DFT results

crystal & symmetry & functional & result \\
\hline
Au2Al3Si5 & P21/m & r2SCAN & unit cell volume (Z = 8) 1530 Å³; volume per atom 19.12 Å³ \\
magnesium metavanadate (MgV2O6) & P-1 & r2SCAN & unit cell volume (27 atoms) 302.1 Å³; volume per atom 11.19 Å³ \\
ZnCd2F2Br4 & P4/mmm & r2SCAN & unit cell volume 497.1 Å³; number of formula units Z 2 \\
lanthanum disulphide (LaS2) & Pnma & PBEsol & unit cell volume 531.6 Å³; number of formula units Z 8; volume per atom 22.15 Å³ \\
Ni2GeSi & Pmm2 & PET-OMat-S (machine-learned potential) & unit cell volume 49.65 Å³; number of atoms in the cell 4 \\
Ga2Al3P4As & Imm2 & GFN1-xTB (tight binding) & unit cell volume 436.8 Å³; number of formula units Z 2 \\
CaVPt2Sn & I-4m2 & vdW-DF3-opt2 & unit cell volume (Z = 2) 198.5 Å³ \\
Zn2SSe & R3m & Stillinger-Weber (force field) & unit cell volume (hexagonal axes) 257.1 Å³; number of formula units Z 3; volume per atom 21.43 Å³ \\
barium digermanide (BaGe2) & P6/mmm & r2SCAN & unit cell volume (3 atoms) 85.05 Å³; volume per atom 28.35 Å³ \\
VRuSi & F-43m & PET-OMAD-S (machine-learned potential) & unit cell volume (12 atoms) 180.5 Å³ \\
RuAsTe & P21/c & r2SCAN & unit cell volume 239.2 Å³; number of formula units Z 4 \\
BeZnSi2P4 & Aem2 & r2SCAN & unit cell volume 570.4 Å³; number of formula units Z 4 \\
szomolnokite (FeSO4·H2O) & C2/c & r2SCAN+U, at 300 K with vibrations & unit cell volume 371.9 Å³; number of formula units Z 4 \\
ordered Sn3.5Ge1.5Pb & P3m1 & HSE06 & unit cell volume (12 atoms) 395.7 Å³ \\
magnesium heptaboride (MgB7) & Imma & r2SCAN & unit cell volume 503.7 Å³; number of atoms in the cell 64 \\
W2Zr3N5 & P-6m2 & PBEsol & unit cell volume (Z = 1) 111.6 Å³ \\
Ag2BC2 & I4/mmm & SevenNet-l3i5 (machine-learned potential) & unit cell volume (10 atoms) 127.6 Å³; volume per atom 12.76 Å³ \\
Ni5Ge2 & C2/c & r2SCAN & unit cell volume (28 atoms) 319.2 Å³ \\
cerium monosilicide (CeSi) & Pnma & MACE-MPA-0 (machine-learned potential) & unit cell volume 184.2 Å³; number of atoms in the cell 8 \\
ZrMn2BC & Cmcm & r2SCAN & unit cell volume (Z = 4) 222.4 Å³ \\
In2Ga2Al3Sb7 & R3m & PBEsol & unit cell volume (hexagonal axes, 42 atoms) 1285 Å³ \\
Ta5Au & C2/m & PBEsol & unit cell volume 210.2 Å³; number of formula units Z 2 \\
SrB2O3(OH)2 & P21 & optB86b-vdW & unit cell volume (Z = 2) 175.6 Å³ \\
ordered In2S2Te0.5Se0.5 & Imm2 & MACE-MPA-0+D3(BJ) (machine-learned potential) & unit cell volume (20 atoms) 611.5 Å³ \\
AsS2 & P-1 & r2SCAN+rVV10 & unit cell volume (6 atoms) 145.0 Å³ \\
SO3I2Cl & P-1 & HSE06+D3 & unit cell volume 321.6 Å³; number of atoms in the cell 14 \\
rock-salt BaTe & Fm-3m & optB88-vdW & unit cell volume 347.2 Å³; number of formula units Z 4 \\
caesium tetraiodomercurate (Cs2HgI4) & P21/m & r2SCAN+rVV10 & unit cell volume (14 atoms) 660.4 Å³ \\
Au2CuPbTe4 & Fmm2 & PBEsol & unit cell volume 971.4 Å³; number of atoms in the cell 32 \\
ordered Hf0.5Zr0.5N & P63/mmc & PET-OMat-S (machine-learned potential) & unit cell volume 95.72 Å³; number of atoms in the cell 8 \\
CuGe13Si17P & Pm & r2SCAN & unit cell volume 667.5 Å³; number of atoms in the cell 32 \\
AgAl3 & P-3m1 & AM05 & unit cell volume (Z = 1) 64.13 Å³ \\